First-principles data

W2TiMoSe8 (Pmm2)
functional: DFT (LDA)
volume per atom: 19.7 Å³/atom

IrCuAl2 (Cmme)
functional: DFT-r2SCAN
rms atomic displacement of iridium per Cartesian direction at 298 K: 0.058 angstrom
rms atomic displacement of copper per Cartesian direction at 298 K: 0.076 angstrom
rms atomic displacement of aluminum per Cartesian direction at 298 K: 0.069 angstrom

Ba3Ir2O9 (R-3c)
functional: DFT-r2SCAN
mass per unit volume: 7.65 g/cm³
energy relative to competing phases: -27 meV/atom
cohesive energy of the solid: 5.19 eV atom⁻¹

Ti3Pd5 (Ibam)
functional: vdW-DF3-opt1
electronic density of states near the Fermi level (within about 0.4 eV): 0.803 states/eV per atom